Simulation summary

r2SCAN+U gives rhombohedral Ba3Mn2IrO9 (space group R-3m) a √⟨u_c²⟩ of O at 298 K of 0.088 Å and a √⟨u_⊥c²⟩ of O at 298 K of 0.085 Å.
r2SCAN gives CeNiGa2 (space group Cmmm) (remark: the magnetic order is undecided) a net spin moment of 0.0 μB per atom.
PET-OMat-S (machine-learned potential) predicts that cubic MgHfNiZn (space group F-43m) has a softest optical mode frequency at q = 0 (negative if unstable) of 115.7 cm^-1.
r2SCAN+rVV10 predicts that glassy In2O3-ZnO-SnO2 (32.4 mol% ZnO and 20.6 mol% SnO2, balance In2O3) (remark: a learned potential made the glass; this method failed its lab check; its conductivities tend to be low) has an Allen-Feldman thermal conductivity at 300 K of 0.793 W/m-K and a thermal diffusivity coefficient at 300 K of 0.314 mm²/s.
r2SCAN gives the 119Sn Mössbauer spectrum of Pt2Sn (space group Pnma) a chemical isomer shift of tin relative to SnO2 or CaSnO3 of 1.43 mm/s, a ΔE_Q(Sn) of 0.96 mm/s, a V_zz(Sn) of -11.4 ×10²¹ V/m² and a Sn quadrupolar asymmetry parameter η_Q of 0.39.
r2SCAN+U gives NaCrO(AsO4) (space group C2/c) (remark: the magnetic order is undecided) a net spin moment of 0.2 μB per atom.
HSE06 gives cubic Ca6PtO8 (space group Fm-3m) a calculated direct gap E_g^dir of 3.59 eV, a calculated E_g^SOC of 3.45 eV and a calculated smallest same-k valence-to-conduction gap with SOC of 3.45 eV.
r2SCAN predicts that tetragonal Rh2Ir3 (space group I4/mmm) has a cell volume per atom of 14 Å3/atom.
r2SCAN+U gives rhombohedral AgCoF3 (space group R-3c) an energy above the convex hull of 0.0 meV/atom and a ρ of 5.92 g/cc.
rev-vdW-DF2 predicts that trigonal GeGaAsTe (space group P3m1) has a C44 of 22.16 GPa and a ν_H of 0.238.
HSE06 with spin–orbit coupling gives n-type carriers in orthorhombic ScAlN2 (space group Pmc2_1) a thermoelectric power (TEP) at 300 K with doping of 1e+18 per cubic centimetre of -530 μV/K, a thermoelectric power (TEP) at 300 K with doping of 1e+19 per cubic centimetre of -342 μV/K, a thermoelectric power (TEP) at 300 K with doping of 1e+20 per cubic centimetre of -181 μV/K and a thermoelectric power (TEP) at 300 K with doping of 1e+21 per cubic centimetre of -61 μV/K.
r2SCAN gives orthorhombic K5ScO4 (space group Pmmn) (at a temperature of 300 K) a 50% quantile of the κ_L-weighted phonon frequency distribution of 45 cm^-1 and a 90% quantile of the κ_L-weighted phonon frequency distribution of 139 cm^-1.
r2SCAN shifted to the HSE06 gap predicts that hexagonal NaAmO2(CO3) (space group P6_3/mmc) has a zero-frequency electronic refractive index of 1.83, an electronic contribution to the dielectric constant of 3.36, a real refractive index (589 nm) of 1.94, a long-wavelength refractive-index anisotropy of 0.216, a Δn at 589 nm of 0.158 and an E_onset (direct absorption, α = 1/μm) of 2.55 eV.
r2SCAN predicts that tetragonal Y4IrAu3 (space group P4/mmm) has a cell volume per atom of 22 Å3/atom.
r2SCAN gives Hf2Zr2FeCoNi2 (space group Amm2) (1 + 1 superlattice) an enthalpy of formation of -0.3 eV per atom.
r2SCAN with spin–orbit coupling predicts that electrons in NiPdSi (space group P-62m) (remark: The undoped crystal's own electrons and holes change the coefficient by 10 μV/K or more up to 10²¹ per cm³ at 300 K, up to 10²¹ at 600 K and up to 10²¹ at 900 K, and the second set's often at heavier doping and lower temperature too. Those values, of which some even have their sign reversed, hang on the overlap, and on giving electrons and holes the same relaxation time) has a thermoelectric power (TEP) at 900 K with doping of 1e+18 per cubic centimetre of 23 μV/K, a thermoelectric power (TEP) at 900 K with doping of 1e+19 per cubic centimetre of 23 μV/K, a thermoelectric power (TEP) at 900 K with doping of 1e+20 per cubic centimetre of 23 μV/K and a thermoelectric power (TEP) at 900 K with doping of 1e+21 per cubic centimetre of 21 μV/K.
r2SCAN predicts that BiTiTeO6 (space group P-31c) has an elastic tensor component C11 of 263 GPa, an elastic tensor component C12 of 136 GPa, an elastic tensor component C13 of 92.1 GPa, an elastic tensor component C33 of 156 GPa, an elastic tensor component C44 of 68.6 GPa and an elastic tensor component C15 of 20.9 GPa.
r2SCAN gives orthorhombic Sr2Ga2S5(100) surface (space group Pbca) (top layer half a plane of Sr2S2, then Ga, S, S, Ga, S, Sr2S2, S, Ga, S, S, Ga, Sr2S2 and Ga) a bulk CBM minus lowest unoccupied surface-state energy of 0.40 eV and an average surface stress (f_xx + f_yy)/2 (positive in tension) of 0.2 N/m.
r2SCAN predicts that scheelite-type YAsO4 (space group I4_1/a) (at a temperature of 600 K) has a κ_L ∥ a (within one 100 nm grain) of 5.2 W/m-K, a κ_L ∥ b (within one 100 nm grain) of 5.2 W/m-K and a κ_L ∥ c (within one 100 nm grain) of 3.7 W/m-K.
HSE06 gives cubic Sr2MnAlO6 (space group Fm-3m) a calculated band gap in one spin channel of 3.27 eV.
r2SCAN+rVV10 gives monoclinic In6I5Br (space group C2/m) an energy above the convex hull of 63 meV/atom, a cohesive energy E_c of 2.55 eV per atom, a ρ of 5.10 g/cc and an energy of formation including the spin-orbit interaction of -0.480 eV per atom.
r2SCAN gives trigonal Cd2Mg4S3Se3 (space group P3m1) an enthalpy of formation of -1.3 eV per atom.
SG4 predicts that the (100) surface of BaCaCdAsBi (space group Cmc21) (6.8 Å film) has a calculated minimum vertical band gap of 0.365 eV.
r2SCAN predicts that cubic ScAg2Al (space group Fm-3m) has an interband part of Im ε(ω) at a photon energy of 3 eV of 13 and an interband part of Im ε(ω) at a photon energy of 5 eV of 8.1.
r2SCAN gives orthorhombic LiRh3 (space group Imm2) a 4d orbital population per Rh atom (occupied states) of 8.2 and a Rh 4d-band center vs. E_F (occupied states) of -2.65 eV.
r2SCAN+rVV10 with HSE06 band edges predicts that a selenium-on-lead antisite defect in rocksalt PbSe (growth conditions giving the lowest defect formation energy) (remark: further charges may be stable) has a formation energy in the +2 charge state with the Fermi level at the valence band maximum of 1.14 eV, a formation energy in the +1 charge state with the Fermi level at the valence band maximum of 1.15 eV, a formation energy in the 0 charge state with the Fermi level at the valence band maximum of 1.11 eV and a formation energy in the -2 charge state with the Fermi level at the valence band maximum of 1.34 eV.
r2SCAN predicts that monoclinic Sr6RhAu3 (space group P2_1/c) has a N(E_F) of 0.46 per eV per atom.
r2SCANh gives trigonal Hf8Si(CN2)3N10 (space group P-3m1) an enthalpy of formation of -1.2 eV per atom.
r2SCAN+rVV10 gives AlInAs2(001) [zincblende (100)] covered by InP(100), lattice match 4 a minimum atom–atom separation across the interface of 2.40 Å.
r2SCAN gives the (10-10) surface of Y5Ge3C (space group P63/mcm) (ending in Ge over Y) a WF of 4.8 eV.
r2SCAN gives Bi24O33(AsO4)2 (space group P222) a shear modulus of 29 GPa and an E of 75 GPa.
r2SCAN predicts that monoclinic RhAs2O6 (space group C2/m) has a cell volume per atom of 10 Å3/atom.